{"compound": "Ni₂La₂O₅", "space_group": "C2/c", "method": "r2SCAN+U", "remark": "without scattering by spins", "lattice thermal conductivity along the a axis at 300 K from the Boltzmann transport equation with r2SCAN+U [W m⁻¹ K⁻¹]": 3.36, "κ_lat,b (300 K, BTE, r²SCAN+U) [W m⁻¹ K⁻¹]": 2.44, "κ_ph ∥ c (300 K, BTE, r2SCAN with Hubbard U) [W m⁻¹ K⁻¹]": 2.99, "lattice thermal conductivity along the most conductive direction at 300 K (BTE, r2SCAN+U) [W m⁻¹ K⁻¹]": 3.39, "average lattice thermal conductivity of the isotopically pure crystal at 300 K (BTE, r2SCAN+U) [W m⁻¹ K⁻¹]": 2.94}